Task: estimate the PBEsol result for tetragonal BaPPtSi2 [I4mm, No. 107].
Answer: unit cell volume 189.0 Å³ and number of atoms in the cell 10

Task: estimate the PBEsol result for monoclinic C8CrNbSi2Ti4 [Pm, No. 6].
Answer: unit cell volume (Z = 1) 191.8 Å³

Task: estimate the r²SCAN result for hafnium zirconate [P-4m2, No. 115].
Answer: unit cell volume 67.20 Å³ and number of atoms in the cell 6

Q: What does r²SCAN give for trigonal MnNiSb2 [P-3m1, No. 164]?
A: The unit cell volume is 77.12 Å³, the number of atoms in the cell is 4 and the volume per atom is 19.28 Å³.

Q: What does r²SCAN give for tetragonal Au2InY2 [P4/mbm, No. 127]?
A: The unit cell volume (10 atoms) is 234.0 Å³.

Q: What does MACE-MPA-0 (machine-learned potential) give for orthorhombic FeIrNi [Imm2, No. 44] (remark: not the ground state)?
A: The unit cell volume (Z = 2) is 75.15 Å³.

Task: estimate the WC result for half-Heusler LiCdP [F-43m].
Answer: unit cell volume (Z = 4) 221.8 Å³

Q: What does r²SCAN give for hexagonal Ir2YZn3 [P6/mmm, No. 191]?
A: The unit cell volume (6 atoms) is 100.0 Å³.

Q: What does r²SCAN+rVV10 give for MgMo3S4 [P1]?
A: The unit cell volume is 284.8 Å³ and the number of formula units Z is 2.

Q: What does r²SCANh give for Ca4Hf3O10 [Cmce]?
A: The unit cell volume (68 atoms) is 1006 Å³.

Q: What does SevenNet-l3i5 (machine-learned potential) give for tetragonal Ge4MnSe5 [I4, No. 79]?
A: The unit cell volume is 456.0 Å³ and the number of atoms in the cell is 20.

Q: What does PBEsol give for tetragonal AgCrZr2 [P4/mmm, No. 123]?
A: The unit cell volume (4 atoms) is 71.87 Å³.

Task: estimate the r²SCAN+U+rVV10 result for triclinic Br6In2KTi [P-1, No. 2].
Answer: unit cell volume (Z = 1) 332.1 Å³

Task: estimate the MACE-MPA-0 (machine-learned potential) result for rhombohedral NaSTeY [R3m, No. 160].
Answer: unit cell volume (hexagonal axes, Z = 3) 343.0 Å³ and volume per atom 28.58 Å³

Q: What does r²SCAN give for cubic disilver oxide [Pn-3m, No. 224]?
A: The unit cell volume (Z = 2) is 107.4 Å³.

Task: estimate the r²SCAN result for Hg4Cd6S9 [C2].
Answer: unit cell volume 984.2 Å³ and number of formula units Z 2

Q: What does PBEsol give for triclinic Au5BiS4 [P-1, No. 2]?
A: The unit cell volume is 222.3 Å³ and the number of atoms in the cell is 10.

Task: estimate the HSE06 result for tetragonal plumbic oxide [I4/m, No. 87].
Answer: unit cell volume (24 atoms) 417.6 Å³

Task: estimate the r²SCAN result for tetragonal CuLiN4P2 [I-4, No. 82].
Answer: unit cell volume (16 atoms) 150.4 Å³ and volume per atom 9.400 Å³

Q: What does PET-OMat-S (machine-learned potential) give for rhombohedral GaInMgO4 [R3m, No. 160]?
A: The unit cell volume (hexagonal axes, 21 atoms) is 254.0 Å³ and the volume per atom is 12.10 Å³.

Task: estimate the r²SCAN result for orthorhombic K2PdS2 [Cmc2_1, No. 36].
Answer: unit cell volume (Z = 4) 498.2 Å³

Q: What does PBE give for NbRuH6 [Fm-3m]?
A: The unit cell volume is 347.2 Å³ and the number of atoms in the cell is 32.

Task: estimate the r²SCAN result for hexagonal MoN6Ta5 [P-6m2, No. 187].
Answer: unit cell volume 128.6 Å³, number of formula units Z 1 and volume per atom 10.71 Å³

Task: estimate the PET-OMat-S (machine-learned potential) result for CoPtAgAl3 [P4mm].
Answer: unit cell volume (6 atoms) 85.95 Å³ and volume per atom 14.33 Å³

Q: What does PBEsol give for cubic CdS4Zn3 [P-43m, No. 215]?
A: The unit cell volume is 163.9 Å³ and the number of formula units Z is 1.

Q: What does r²SCAN give for ZrO2 [P42/nmc] (remark: doubtful)?
A: The unit cell volume is 67.80 Å³, the number of atoms in the cell is 6 and the volume per atom is 11.30 Å³.

Q: What does PBEsol give for tetragonal Al2Cu2Ti [I4/mmm, No. 139]?
A: The unit cell volume (Z = 2) is 139.5 Å³.

Q: What does PBEsol give for HfO2 [P42/nmc]?
A: The unit cell volume is 64.22 Å³ and the number of atoms in the cell is 6.

Task: estimate the r²SCAN result for Zn2(AsO4)(OH) [P-1].
Answer: unit cell volume 207.5 Å³ and number of atoms in the cell 18

Q: What does PET-OMAD-S (machine-learned potential) give for Si2CGe [P-4m2]?
A: The unit cell volume (4 atoms) is 59.91 Å³ and the volume per atom is 14.98 Å³.

Q: What does rVV10 give for triclinic C10HgMn2O10 [P-1, No. 2]?
A: The unit cell volume is 351.4 Å³ and the number of formula units Z is 1.

Q: What does r²SCAN give for orthorhombic AuBa2Pd2 [Immm, No. 71]?
A: The unit cell volume is 264.6 Å³ and the number of formula units Z is 2.